Calculated properties

Sc5As4P (space group I4/m) was studied in r2SCAN, where its second-order elastic constant C16 equals 17.0 GPa.
MgNiIrAl (space group F4̄3m) was studied in r2SCAN, where its second-order elastic constant C11 equals 207 GPa, its second-order elastic constant C12 equals 131 GPa and its second-order elastic constant C44 equals 112 GPa.
Mn₂ZnC (space group P6₃/mmc) was studied in r2SCAN, where its second-order elastic constant C11 equals 286 GPa, its second-order elastic constant C12 equals 73.4 GPa, its second-order elastic constant C13 equals 70.6 GPa, its second-order elastic constant C33 equals 266 GPa and its second-order elastic constant C44 equals 89.3 GPa.
Within r2SCAN, Nb₄MoFe (space group P4/mmm) is found to have a second-order elastic constant C11 of 312 GPa, a second-order elastic constant C12 of 132 GPa, a second-order elastic constant C13 of 134 GPa, a second-order elastic constant C33 of 281 GPa, a second-order elastic constant C44 of 53.8 GPa and a second-order elastic constant C66 of 50.3 GPa.